Calculations on He in an interstitial position ($\mathrm{He_{i}}$) in hexagonal Nb$_{2}$Ti$_{3}$Si$_{3}$ (space group No. 193) with r²SCAN yield a He–host binding energy for a single guest atom of -2.02 eV, a relaxation volume of one He interstitial of 3.8 Å³ and a ΔM$_{tot}$ of the cell on adding one He atom of 0.00 μB.
With HSE, we obtain for AlCl3F6 (space group R-3) (remark: without LO-TO splitting) a highest optical phonon frequency at Γ of 612 cm^-1.
With MACE-MPA-0 (machine-learned potential), we obtain for SnGe7 (space group P-43m) (on the lattice of SnSi7) a polycrystalline P-wave velocity of 5.202 km/s, a v$_{t}$ (polycrystal) of 2.500 km/s and an elastic Debye temperature θ$_{D}$ of 297.6 K.
With WC, we obtain for SnSi3C4 (space group P-43m) an electron band mass of 0.49 m₀.